When Sc₂RhGe₂ (P4/mbm) is calculated with r²SCAN, the energy above hull is 11 meV/atom, the cohesive energy is 5.23 eV/atom, the states at Fermi level is 0.52 per eV per atom, the unenhanced Sommerfeld coefficient is 6.10 mJ/(mol K²) and the density is 6.46 g/cm³.

When UCTe (P4/nmm) is calculated with r²SCAN, the energy above hull is 227 meV/atom, the cohesive energy is 5.64 eV/atom, the states at Fermi level is 0.03 per eV per atom, the unenhanced Sommerfeld coefficient is 0.21 mJ/(mol K²), the density is 9.87 g/cm³ and the formation energy with spin-orbit coupling is -0.587 eV/atom.

We ran r²SCAN on Ba₃In₄Sn₂ (C2/m) and found that its energy above hull is 18 meV/atom, its cohesive energy is 3.14 eV/atom, its states at Fermi level is 0.34 per eV per atom, its unenhanced Sommerfeld coefficient is 7.20 mJ/(mol K²), its density is 5.77 g/cm³ and its formation energy with spin-orbit coupling is -0.673 eV/atom.

When ScTiPt₂ (Pmma) is calculated with r²SCAN, the energy above hull is 56 meV/atom, the cohesive energy is 6.13 eV/atom, the states at Fermi level is 0.58 per eV per atom, the unenhanced Sommerfeld coefficient is 5.44 mJ/(mol K²), the density is 12.12 g/cm³ and the formation energy with spin-orbit coupling is -1.102 eV/atom.

We ran r²SCAN on Ba₂Ni₂Ga (C2/c) and found that its energy above hull is 121 meV/atom, its cohesive energy is 3.37 eV/atom, its states at Fermi level is 0.48 per eV per atom, its unenhanced Sommerfeld coefficient is 5.65 mJ/(mol K²) and its density is 6.05 g/cm³.

We ran r²SCAN on Y₃Ni₈Cu (R3m) and found that its energy above hull is 33 meV/atom, its cohesive energy is 4.77 eV/atom, its states at Fermi level is 0.67 per eV per atom, its unenhanced Sommerfeld coefficient is 19.0 mJ/(mol K²) and its density is 7.82 g/cm³.

When EuPd₃ (Pm3̄m) is calculated with r²SCAN, the energy above hull is 42 meV/atom, the states at Fermi level is 1.51 per eV per atom, the unenhanced Sommerfeld coefficient is 14.24 mJ/(mol K²) and the density is 10.92 g/cm³.

We ran r²SCAN on Eu₂YbCoC₄ (C2/m) and found that its energy above hull is 42 meV/atom, its cohesive energy is 5.41 eV/atom, its states at Fermi level is 0.58 per eV per atom, its unenhanced Sommerfeld coefficient is 10.96 mJ/(mol K²), its density is 7.70 g/cm³ and its formation energy with spin-orbit coupling is -0.221 eV/atom.